DFT results

Crystal & Symmetry & Case & Theory & Remark & Result \\
\hline
WNb$_2$Ta & P2/m & - & DFT (r2SCAN) & - & density of states at the Fermi energy 1.02 per eV per atom \\
Ge–As–Se glass (25 at.% Ge, 10 at.% As and 65 at.% Se) & - & - & r2SCAN with HSE06's shift & a learned potential made the glass; this method failed a lab check: Tauc gap, between like materials & computed optical band gap (Tauc) 1.66 eV \\
In$_4$HgAs$_4$Se & R3m & n-type conduction & r2SCAN + spin-orbit coupling & The undoped crystal's own electrons and holes change the coefficient by 10 μV/K or more up to 10¹⁸ per cm³ at 600 K and up to 10¹⁹ at 900 K, and the second set's often at heavier doping and lower temperature too. Those values hang on the gap, and on giving electrons and holes the same relaxation time. r2SCAN can close a real gap & thermoelectric power at 600 K and a carrier density of 1e+18 cm⁻³ -87 uV/K; thermoelectric power at 600 K and a carrier density of 1e+19 cm⁻³ -69 uV/K \\
Tl2ZnSnF6 & R-3, no. 148 & - & r2SCAN + spin-orbit coupling & - & E$_g$ (r2SCAN+SOC) 2.69 eV \\